Within DFT-r2SCAN, N substituting for O (site 3 of 3) in Sr2Ir3O8 (C2/m) (1 in 16) is found to have a cell length a of 11.40 Å, a b-axis length of 6.390 Å, a lattice parameter c of 5.359 Å, a mean dopant–neighbour distance over the 2 closest atoms of 1.855 Å and a change in average atomic volume of 0.274 %. Pt5Ga (P2/m) was studied in DFT-r2SCAN, where its cell length a equals 3.955 Å, its b-axis length equals 3.936 Å, its lattice parameter c equals 6.135 Å, its theoretical density equals 19.20 g/cm^3, its mean nearest-neighbour (NN) spacing equals 2.724 Å and its mean nearest-neighbour (NN) distance of gallium for a coordination number of 12 equals 2.753 Å. Within DFT-r2SCAN, Cu2ZnGeSe4 (#42) is found to have a cell length a of 7.890 Å, a b-axis length of 7.899 Å, a lattice parameter c of 11.19 Å, a theoretical density of 5.535 g/cm^3, a mean nearest-neighbour (NN) spacing of 2.406 Å and a mean nearest-neighbour (NN) distance of germanium for a coordination number of 4 of 2.412 Å. In experiments on Cu2ZnGeSe4 (tetragonal stannite, I-42m), the density is 5.54 g/cm³ (calculated from X-ray cell). Within DFT-PBEsol, BiS2 (#2) is found to have a cell length a of 4.033 Å, a b-axis length of 5.558 Å, a lattice parameter c of 7.698 Å, a theoretical density of 5.759 g/cm^3, a mean nearest-neighbour (NN) spacing of 2.453 Å and a mean shortest distance from S to any other atom of 2.369 Å.